{"compound": "orthorhombic CdZnS2(010)", "space_group": "Pmc21", "system": "top layer CdS, then Zn, from the bulk band edges", "method": "DFT-r2SCAN", "surface ionization energy [eV]": 6.13}
{"compound": "trigonal Rb2CuVBr6", "space_group": "P-3m1", "method": "DFT-HSE06", "max abs(m) in V atomic spheres [μB]": 1.86}
{"compound": "wurtzite beryllium telluride(10-10)", "space_group": "P63mc", "system": "against: CdTe", "method": "HSE06, as a correction to r2SCAN", "surface ionization potential from the HSE06 hybrid functional [eV]": 5.56, "surface EA (HSE06) [eV]": 2.65}
{"compound": "rhombohedral GaSb6P2As5", "space_group": "R3m", "method": "DFT-r2SCAN", "softest optical mode frequency at q = 0 (negative if unstable) [cm⁻¹]": 30.31}
{"compound": "monoclinic PdSe2O5", "space_group": "C2/c", "system": "N substituting for O (N_O), Wyckoff site 8f, x = 0.13, y = 0.23, z = 0.51, chemical potentials fixed by the decomposition phases", "method": "r2SCAN+rVV10 with HSE06 band edges", "E_form (EF at midgap) [eV]": 3.56}
{"compound": "monoclinic BaPt2InSn(010)", "space_group": "P21/m", "system": "top layer BaPt2InSn, then BaPt2InSn", "method": "DFT-r2SCAN", "mean tensile surface stress (τ11 + τ22)/2 [N/m]": 1.4}
{"compound": "CdC2H3PO3·H2O", "space_group": "Pmn21", "method": "r2SCAN+rVV10", "maximum phonon frequency [cm⁻¹]": 3542, "ωLO,max at Γ [cm⁻¹]": 3542, "centroid of the phonon DOS [cm⁻¹]": 940, "ΘD from the first moment of the phonon DOS [K]": 1803, "widest phononic band gap [cm⁻¹]": 1489, "ZPVE [meV/atom]": 174.8}
{"compound": "tetragonal AuBe12", "space_group": "I4/mmm", "method": "DFT-r2SCAN", "imaginary part of the interband dielectric function at 0.5 eV": 55, "imaginary part of the interband dielectric function at 0.75 eV": 31, "imaginary part of the interband dielectric function at 1 eV": 25, "imaginary part of the interband dielectric function at 1.25 eV": 20, "imaginary part of the interband dielectric function at 1.5 eV": 18, "imaginary part of the interband dielectric function at 2 eV": 15}
{"compound": "tetragonal Pt4CoNi", "space_group": "P4/nmm", "method": "DFT (LDA)", "net spin moment [μB per atom]": 0.60}
{"compound": "HfRhZn", "space_group": "Cmcm", "method": "DFT-r2SCAN", "density ρ [g cm⁻³]": 11.66, "energy relative to the most stable decomposition products [meV/atom]": -36, "energy of cohesion [eV per atom]": 5.17, "DOS(EF) [per eV per atom]": 0.42}
{"compound": "HfC (100) on top of AlGaN2 (010) [wurtzite (10-10)]", "method": "r2SCAN+rVV10 with HSE06 band edges", "remark": "this method failed a lab check: a barrier's change between two metals on one substrate", "n-type barrier height [eV]": 2.25, "p-type barrier height [eV]": 2.14}
{"compound": "rhombohedral Ba2Ni2Si", "space_group": "R-3m", "method": "r2SCAN+rVV10", "spectral width of the hyperbolic regime [eV]": 0.00, "⟨ε2^inter⟩ (800–2500 nm)": 19}